Task: estimate the r²SCAN+rVV10 result for AsN2Se2 (C2/m, No. 12).
Answer: interband contribution to ε2 at 0.5 eV 0.35, interband contribution to ε2 at 0.75 eV 2.6, interband contribution to ε2 at 1 eV 2.2, interband contribution to ε2 at 1.25 eV 1.8, interband contribution to ε2 at 1.5 eV 4.3 and interband contribution to ε2 at 2 eV 3.5

Q: What does r²SCAN+rVV10 and r²SCAN give for GaTe (R3m, No. 160)?
A: The Frohlich constant for electrons is 0.225, the electron polaron binding energy Ep is 5.6 meV, the e⁻ polaron eff. mass is 0.27 m_e, the hole–LO-phonon Fröhlich coupling αh is 0.267, the polaron binding energy for holes is 6.7 meV and the hole polaron effective mass is 0.26 m_e.

Task: estimate the r²SCAN with independent particles and HSE06's gap, at 589 nm result for Si3F10 (P21, No. 4).
Answer: optical birefringence at λ = 589 nm (provided ħω is below the direct bandgap) 0.025 and refractive index n at 589 nm (below the direct band gap) 1.30

Task: estimate the DFT (r2SCAN) result for Zr3Ir2CuZnGa2 (Amm2, No. 38).
Answer: unsigned quadrupole coupling constant (QCC) of Zn 9.01 MHz, Zn NQR frequency ν_NQR (highest line) 2.47 MHz, electric field gradient Vzz at Ga -5.15 ×10²¹ V/m², gallium electric field gradient (EFG) asymmetry parameter 0.98, unsigned quadrupole coupling constant (QCC) of Ga 21.3 MHz and Ga NQR frequency ν_NQR (highest line) 12.2 MHz

Q: What does DFT (r2SCAN) give for Pd7Cu2 (C2/m, No. 12)?
A: The electric field gradient Vzz at Cu is 0.30 ×10²¹ V/m², the copper electric field gradient (EFG) asymmetry parameter is 0.44, the unsigned quadrupole coupling constant (QCC) of Cu is 1.61 MHz and the Cu NQR frequency ν_NQR (highest line) is 0.833 MHz.

Q: What does r²SCAN with HSE06 band edges give for the Ga vacancy in chalcopyrite In0.5Ga0.5P?
A: The ZPL for capture of a valence-band hole (initial charge state -3) is 1.26 eV, the structural relaxation energy after a defect of charge -3 captures a hole is 0.13 eV, the average phonon energy for hole capture in charge state -3 is 22 meV and the vertical emission energy for radiative hole capture by the -3 state is 1.13 eV.

Q: What does TPSS give for NiF3 (R-3c, No. 167) (lattice fixed to that of PdF3)?
A: The DOS near EF (about ±0.2 eV) is 0.185 states/eV per atom and the largest single-site spin moment (m_max) is 0.903 μ_B.

Q: What does DFT (r2SCAN) give for BaNiPdGe2 (I-4m2, No. 119)?
A: The unscreened plasma frequency is 4.55 eV, the RMS Fermi velocity is 5.56 ×10⁵ m/s, the resistivity–mean free path product (ρλ) is 13.8 ×10⁻¹⁶ Ω m², the smallest principal plasma frequency is 3.35 eV, the largest intraband plasma frequency is 5.05 eV and the resistivity × MFP along the best axis is 10.8 ×10⁻¹⁶ Ω m².

Q: What does DFT (r2SCAN) give for PrCuAl3 (I4mm, No. 107)?
A: The ρ is 4.96 g/cm³, the energy relative to the most stable decomposition products is -28 meV atom⁻¹ and the total density of states (TDOS) at EF is 0.25 per eV per atom.

Task: estimate the DFT (r2SCAN) result for Sc2ZrFe (Cmcm, No. 63).
Answer: maximum integrated spin magnetization within an atomic sphere 1.98 μ_B

Q: What does DFT (r2SCAN) give for Fe2Sb3Se (Pm) (remark: metallic, and in good metals electrons carry most of the heat)?
A: The K/μ is 1.11, the longitudinal sound velocity is 4.25 km s⁻¹, the transverse acoustic velocity is 2.72 km s⁻¹, the average speed of sound is 2.99 km s⁻¹, the Debye temperature TD is 327 K and the κL,min is 0.73 W/m·K.

Task: estimate the Boltzmann equation in r²SCAN result for ordered Ga0.5Al0.5N (P3m1, No. 156).
Answer: Wigner coherence term as a fraction of the total lattice thermal conductivity at 300 K (r2SCAN, Boltzmann transport) 0.00 %, κph anisotropy (most conductive over least conductive direction) at T = 300 K in r2SCAN 1.6, κ_lat along the lowest-conductivity axis (T = 300 K, r²SCAN) 133.08 W/m·K, mean fractional phonon linewidth ⟨Γ/ω⟩ at T = 300 K from r²SCAN 0.3 % and average κL at 300 K (BTE, r2SCAN) 186.59 W/m·K

Q: What does DFT (r2SCAN) give for CdSiAsP (Cc, No. 9)?
A: The shear modulus G is 38.3 GPa, the Young's modulus (Y) is 98.4 GPa, the ν is 0.28, the ρ is 4.54 g/cm³, the B is 75.3 GPa and the Ranganathan–Ostoja-Starzewski anisotropy index is 0.73.

Task: estimate the DFT (r2SCAN) result for NiAs-type NiPo.
Answer: interband contribution to ε2 at 3 eV 12 and interband contribution to ε2 at 5 eV 5.7

Q: What does r²SCAN+rVV10 give for MgHfN2 (I41/amd)?
A: The phonon mean free path at 50% cumulative lattice thermal conductivity at 300 K (BTE, r2SCAN) is 275.5 nm, the mean κ_lat at 300 K with no phonon–isotope scattering (r2SCAN phonon BTE) is 17.38 W/m·K and the τ_4ph⁻¹/τ_tot⁻¹ for heat-carrying modes (r2SCAN-BTE, T = 300 K) is 10.3 %.

Q: What does DFT-PBEsol give for KNaMg2Bi2 (P4mm, No. 99)?
A: The elastic modulus C44 is 8.63 GPa, the Hill-averaged Poisson ratio is 0.270, the longitudinal wave velocity of the polycrystalline aggregate is 2.872 km s⁻¹, the polycrystalline transverse sound velocity is 1.613 km s⁻¹ and the ΘD (elastic) is 170.2 K.

Q: What does r²SCAN+rVV10 give for La4Cu3Sb8 (P-4m2)?
A: The absorption cross section per unit volume of a small sphere in water from 400 to 700 nm is 14 μm²/μm³ and the absorption cross section per unit volume of a small sphere in water from 700 to 1350 nm is 7.8 μm²/μm³.

Task: estimate the LDA+U result for a neutral K vacancy (20-fold site) in K3YbV2O8 (P-3m1) (28-atom cell) (remark: doubtful: the moment doesn't fit the electron count, so bands are partly filled on this k-mesh).
Answer: net μ_spin per cell 0.668 μ_B and largest single-site spin moment (m_max) 0.824 μ_B

Q: What does hybrid DFT (HSE06) give for InGaAlP3 (Cm, No. 8)?
A: The computed smallest valence-to-conduction band gap at the same k-point is 2.424 eV and the directionally averaged hole effective mass (harmonic mean) is 0.292 m_e.

Q: What does DFT (r2SCAN) give for MgZn2S3 (Cmc21, No. 36)?
A: The unsigned quadrupole coupling constant (QCC) of Zn is 0.273 MHz and the Zn NQR frequency ν_NQR (highest line) is 0.080 MHz.

Task: estimate the PET-OMat-S (machine-learned potential) result for Nb3IrNi2 (P4/mmm, No. 123) (lattice fixed to that of Nb3IrPt2).
Answer: minimum optical phonon frequency ω_min at the Γ point (imaginary modes negative) 65.21 1/cm

Q: What does DFT (r2SCAN) give for AcZnAl3 (I4mm, No. 107)?
A: The unscreened plasma frequency is 3.62 eV, the RMS Fermi velocity is 6.68 ×10⁵ m/s, the resistivity–mean free path product (ρλ) is 26.5 ×10⁻¹⁶ Ω m², the smallest principal plasma frequency is 2.96 eV, the largest intraband plasma frequency is 3.91 eV and the resistivity × MFP along the best axis is 23.6 ×10⁻¹⁶ Ω m².

Task: estimate the hybrid DFT (HSE06) result for KLiCrCl6 (C2, No. 5).
Answer: magnitude of the largest Cr magnetic moment within atomic spheres 2.08 μ_B

Task: estimate the r²SCANh result for CaMo2O4 (I41/amd, No. 141).
Answer: computed electronic band gap 2.13 eV